Simulation summary

- orthorhombic Co3Al2B2 (100) surface (Cmmm, #65), film thickness 7.3 Å: vdW-DF-C09 N(E) within ~0.2 eV of EF 0.724 states/eV per atom, spin polarisation in the vicinity of the Fermi level -17.01 %, largest on-site spin moment 1.102 μB
- Ti3HfC4 (Cmmm), -2% biaxial strain in the (001) plane: rSCAN N(E) within ~0.2 eV of EF 0.130 states/eV per atom
- tetragonal PtTi4Al5 (P4/m, #83), -1.2% strain applied along the [001] axis: vdW-DF-C09 N(E) within ~0.2 eV of EF 0.610 states/eV per atom
- FeB2 (R-3m): HSE12s+SOC N(E) within ~0.2 eV of EF 0.361 states/eV per atom
- tetragonal Co3Al2Si (P4/mmm, #123): DFT-r2SCAN N(E) within ~0.2 eV of EF 0.324 states/eV per atom, spin polarisation in the vicinity of the Fermi level 57.12 %, largest on-site spin moment 0.683 μB
- YAgZnAl2 (I4mm): DFT-PBEsol N(E) within ~0.2 eV of EF 0.423 states/eV per atom, VRH shear modulus G 42.57 GPa, Young's modulus E in the Hill approximation 110.5 GPa, single-crystal elastic constant C11 141.1 GPa, single-crystal elastic constant C12 48.78 GPa, single-crystal elastic constant C13 78.43 GPa
- tetragonal RhCu2Zn4 (I4/mmm, #139): AM05 N(E) within ~0.2 eV of EF 0.318 states/eV per atom
- tetragonal W3V (P4/mmm, #123): LAK (remark: doubtful) N(E) within ~0.2 eV of EF 0.343 states/eV per atom
- rhombohedral Nb2Co3Ag2 (R3m, #160): DFT-PBEsol N(E) within ~0.2 eV of EF 1.131 states/eV per atom, spin polarisation in the vicinity of the Fermi level -32.67 %, largest on-site spin moment 1.794 μB
- Li2PbPH (Cmcm): r2SCAN+rVV10 N(E) within ~0.2 eV of EF 0.075 states/eV per atom
- CaRh2Ge2 (P4/nmm), (100) surface, 8.4 Å film: SOGGA N(E) within ~0.2 eV of EF 0.428 states/eV per atom
- tetragonal HfNi2Zn (P4/mmm, #123): HSEsol N(E) within ~0.2 eV of EF 0.430 states/eV per atom, mean Fermi speed 5.813 10⁵ m/s, VRH shear modulus G 57.57 GPa, Young's modulus E in the Hill approximation 154.3 GPa, single-crystal elastic constant C11 219.5 GPa, single-crystal elastic constant C12 126.5 GPa
- rhombohedral Mg2Co3Ga (R-3m, #166), under biaxial strain of -2% in the (0001) plane: LDA (VWN) N(E) within ~0.2 eV of EF 0.959 states/eV per atom, spin polarisation in the vicinity of the Fermi level -50.91 %, largest on-site spin moment 1.208 μB
- B19 MoRh, +2.4% uniaxial deformation along [100], cell otherwise fixed: WC N(E) within ~0.2 eV of EF 0.806 states/eV per atom, mean Fermi speed 5.057 10⁵ m/s
- tetragonal Mg2LaInSi (I4mm, #107): DFT-HSE06 N(E) within ~0.2 eV of EF 0.452 states/eV per atom
- trigonal In2Sn7 (P-31m, #162): DFT-PBEsol N(E) within ~0.2 eV of EF 0.443 states/eV per atom
- GaAl2PAs2 (Immm), (001) surface, 17.0 Å film: DFT-r2SCAN N(E) within ~0.2 eV of EF 0.326 states/eV per atom
- Ti5Si (R32), (10-10) surface, 4.3 Å film: BEEF-vdW N(E) within ~0.2 eV of EF 1.296 states/eV per atom
- Sc3RhAl3Si2 (P-62m): rSCAN N(E) within ~0.2 eV of EF 0.323 states/eV per atom
- tetragonal SrPd2SiSb (I4mm, #107): r2SCAN+SOC N(E) within ~0.2 eV of EF 0.464 states/eV per atom
- tetragonal FeRh5Ga4 (101) surface (P4/mmm, #123), film thickness 11.7 Å: DFT-HSE06 N(E) within ~0.2 eV of EF 0.166 states/eV per atom, spin polarisation in the vicinity of the Fermi level -1.55 %, largest on-site spin moment 3.701 μB
- tetragonal MgY2ScC (P4/mmm, #123): DFT-r2SCAN N(E) within ~0.2 eV of EF 0.974 states/eV per atom
- tetragonal CuBiOTe (P4/nmm, #129), +0.75% strain applied along the [100] axis: DFT-PBEsol N(E) within ~0.2 eV of EF 0.100 states/eV per atom, energy relative to the unstrained structure 0.303 meV atom⁻¹, uniaxial tensile stress (negative in compression) 0.701 GPa
- MgTiNiCu (F-43m): HLE17 N(E) within ~0.2 eV of EF 1.035 states/eV per atom, mean Fermi speed 2.655 10⁵ m/s
- tetragonal MgPd4Au4 (I4/mmm, #139): vdW-DF2 N(E) within ~0.2 eV of EF 0.395 states/eV per atom
- rhombohedral PbSn (R-3m, #166): LDA+SOC N(E) within ~0.2 eV of EF 0.150 states/eV per atom
- Fe2WCSn (P4/mmm), -1% biaxial strain in the (001) plane: DFT (LDA) N(E) within ~0.2 eV of EF 1.117 states/eV per atom, spin polarisation in the vicinity of the Fermi level -34.76 %, largest on-site spin moment 0.895 μB
- L12 CrPt3 (Pm-3m, #221), (110) biaxial strain, ε∥ = +3%, ε⊥ = 0: BEEF-vdW N(E) within ~0.2 eV of EF 1.337 states/eV per atom, mean Fermi speed 2.993 10⁵ m/s, spin polarisation in the vicinity of the Fermi level 54.33 %, largest on-site spin moment 2.909 μB; vs experiment: unstrained CrPt3 (Pm-3m): ordered moment 2.22 μB (for Cr, 300 K, ordered alloy)
- tetragonal MgGeBi2 (P4/mmm, #123): rSCAN (remark: doubtful) N(E) within ~0.2 eV of EF 0.470 states/eV per atom, mean Fermi speed 9.649 10⁵ m/s
- Ca2IrPtO6 (P-3m1): DFT-r2SCAN N(E) within ~0.2 eV of EF 0.624 states/eV per atom
- CaRh3InGe (P-6m2): HISS+SOC N(E) within ~0.2 eV of EF 0.412 states/eV per atom
- monoclinic Sr2TiNbO6 (C2/m, #12): PBEsol+SOC N(E) within ~0.2 eV of EF 0.205 states/eV per atom